DFT results

## pyrite-type HAlO2
PET-OMat-S (machine-learned potential) results
unit-cell volume (16 atoms): 111.2 Å³
volume per atom: 6.949 Å³

## S3 Se1 Si8 Zr12 (P-1)
DFT (r2SCAN) results
unit-cell volume (48 atoms): 861.1 Å³

## Gd2 In3 Yb1 (P-3m1)
PET-OMat-S (machine-learned potential) results
unit-cell volume: 161.2 Å³
number of atoms in the cell: 6

## MgCoTi(PO4)3 (R3c)
r2SCAN+U results
unit-cell volume (hexagonal axes): 1286 Å³
number of formula units Z: 6